* TiAuAl (I4mm, No. 107): DFT-r2SCAN unit-cell volume 96.97 Å³, number of formula units Z 2
* InGa₂AsSb₂ (Cm, No. 8): DFT (LDA) unit cell volume (Z = 4) 665.3 Å³, volume per atom 27.72 Å³
* Cs₄BeAs₂ (R-3m, No. 166): DFT-PBEsol cell volume (hexagonal axes, Z = 3) 870.1 Å³
* GeSn₂N₄ (P2₁/m, No. 11): r2SCAN+D3(BJ) cell volume 210.7 Å³, number of atoms in the cell 14
* Ti₄O₇ (P-1, No. 2): optB86b-vdW cell volume 231.7 Å³, number of atoms in the cell 22, volume per atom 10.53 Å³
* Fe₃PtB₂ (Fmm2, No. 42): DFT-HSE06 unit cell volume (Z = 4) 247.4 Å³, volume per atom 10.31 Å³
* MgS₂O₇ (C2, No. 5): DFT-HSE06 unit cell volume 242.6 Å³, number of formula units Z 2
* ScSe2S (Cmcm): r2SCAN+rVV10 conventional cell volume (Z = 4) 321.0 Å³
* Nb₄Co₇Ge₆ (Im-3m, No. 229): DFT-PBEsol conventional cell volume 447.7 Å³, number of formula units Z 2
* Y₃PdAl₃Si₂ (P-62m, No. 189): PET-OMat-S (machine-learned potential) conventional cell volume (Z = 1) 175.7 Å³
* Mn₃Ga (P6₃/mmc, No. 194): SevenNet-0 (machine-learned potential) cell volume (8 atoms) 95.71 Å³
* Ag₂Te₄O₁₁ (P-1, No. 2): DFT-HSE06 conventional cell volume (34 atoms) 453.9 Å³, volume per atom 13.35 Å³
* NaAsH2 (Cm): DFT (LDA) unit cell volume (8 atoms) 120.2 Å³, volume per atom 15.02 Å³
* Ba₃Ca₂Bi₂O₂ (P-4m2, No. 115): HSE12s volume of the conventional unit cell 273.8 Å³, number of atoms in the cell 9
* KTa₁₄Si₁₄N₃₅ (P-6, No. 174): r2SCAN+rVV10 unit cell volume 775.0 Å³, number of formula units Z 1
* Ni₂SbTe (P-6m2, No. 187): DFT-r2SCAN volume of the unit cell (4 atoms) 70.84 Å³
* InGa₃PSb₂As (Pmm2, No. 25): DFT-PBEsol conventional cell volume 209.7 Å³, number of formula units Z 1, volume per atom 26.22 Å³
* RhAgCuAl₅ (P3m1, No. 156): DFT-PBEsol unit cell volume (8 atoms) 123.3 Å³
* Hf₃TiP₄ (P3m1, No. 156): r2SCAN+rVV10 volume of the conventional unit cell 137.9 Å³, number of formula units Z 1
* Pt₂AuCu₂Pd₃ (C2/m, No. 12): DFT-r2SCAN cell volume V 234.4 Å³, number of formula units Z 2
* Cd₂SeTe (P-4m2, No. 115): PET-MAD-S 1.6+D3(BJ) (machine-learned potential) unit cell volume 125.7 Å³, number of formula units Z 1
* YHfZr₂ (P3m1, No. 156): DFT-PBE unit-cell volume 299.3 Å³, number of formula units Z 3
* SnMg₂F₆ (P-62m, No. 189): DFT-PBEsol cell volume V 121.9 Å³, number of formula units Z 1, volume per atom 13.54 Å³
* β-CoAl: PET-OMat-S (machine-learned potential) cell volume 23.18 Å³, number of atoms in the cell 2